[HSE06] La(BF4)3 in #176: calculated least direct gap = 9.29 eV, calculated band gap with spin-orbit coupling = 9.20 eV
[r²SCAN] (111) ScRh3C surface in #221, top layer a half layer of C, then ScRh3: outer atoms move out from slab middle (C) = -0.23 Å
[r2SCAN+rVV10 shifted to the HSE06 gap] alpha-lead tetrafluorostannate in #129: onset of direct absorption at 1 per μm = 4.38 eV, calculated onset above band gap = 0.14 eV, onset of direct absorption at 10 per μm = 4.43 eV, direct absorption at 589 nm = 0.00 per μm, efficiency of an ideal solar cell 0.5 μm thick by direct absorption = 0.0 %
[r2SCAN+rVV10] BaSrCa2Cl8 in #10: quadrupole coupling size (Sr) = 19.9 MHz, highest NQR line (Sr) = 3.26 MHz, field gradient Vzz (Ca) = 1.83 ×10²¹ V/m², field gradient's asymmetry (Ca) = 0.17, quadrupole coupling size (Ca) = 1.81 MHz, highest NQR line (Ca) = 0.387 MHz
[r2SCAN+rVV10] EuAu3(CN)6·3H2O in #193: states at the Fermi level per eV per atom of its element (Eu 5d) = 0.033, states at the Fermi level per eV per atom of its element (Eu 4f) = 5.02, states at the Fermi level per eV per atom of its element (Au 5d) = 0.33, states at the Fermi level per eV per atom of its element (C 2p) = 0.032, states at the Fermi level per eV per atom of its element (O 2p) = 0.017, states at the Fermi level per eV per atom of its element (N 2p) = 0.014
[PBEsol+DMFT] Zr3NbO8 in #215: calculated band gap = 0.43 eV
[HSE06] (100) CdSn4Se5 surface in #87, 4.7 Å thin film (remark: doubtful): work function = 4.46 eV
[HSE06] Tl3MnIn3Cl8 in #166: calculated least direct gap = 2.57 eV, calculated band gap with spin-orbit coupling = 2.46 eV
[r2SCAN+rVV10] K2Pb2S3 in #199: volume = 29.8 Å³/atom
[r2SCAN+rVV10] Rb2Li2HfSe4 in C2/m: quadrupole coupling size (Li) = 0.032 MHz, highest NQR line (Li) = 0.017 MHz, field gradient Vzz (Hf) = -11.2 ×10²¹ V/m², field gradient's asymmetry (Hf) = 0.40, quadrupole coupling size (Hf) = 911 MHz, highest NQR line (Hf) = 192 MHz
[r2SCAN shifted to the HSE06 gap] Cs2IrO2F4 in #12: refractive index at 589 nm (at 50° from c) = 1.62, refractive index at 589 nm (at 36° from b) = 1.79, refractive index at 589 nm (at 33° from a) = 2.40
[LDA] Ba3PtO4 in #139, +1% (001) biaxial strain: lowest optical phonon at the zone centre (negative if imaginary) = 39.63 cm⁻¹
[r2SCAN and r2SCAN+rVV10] CaAu2SnSe4 in I222: electronic permittivity = 7.21, ionic permittivity = 5.46, refractive index = 2.69, birefringence = 0.438, reflectance below the gap = 0.209, electronic polarisability = 34.9 Å³ per formula unit
[r²SCAN] ordered Y4Sn0.5Ge2.5 in #82: resistivity times mean free path along worst axis = 462 ×10⁻¹⁶ Ω m²
[r²SCAN] Na2CdRhF8 in Cmmm: electron density of states mass = 28 m_e, effective density of conduction states at 300 K = 3.7e+21 per cm³, distance to the next conduction band of its spin = 2.12 eV, hole density of states mass = 21 m_e, effective density of valence states at 300 K = 2.4e+21 per cm³, distance to the next valence band of its spin = 0.03 eV
[r²SCAN] scandium disilicide (ScSi2) in #141: plasma energy = 4.8 eV, root mean square Fermi speed = 0.60 ×10⁶ m/s, states of both spins at Fermi level = 0.42 per eV per atom, electron phonon coupling lambda = 0.50, transport electron phonon coupling = 0.53, phonon energy below which half of the transport coupling lies = 27 meV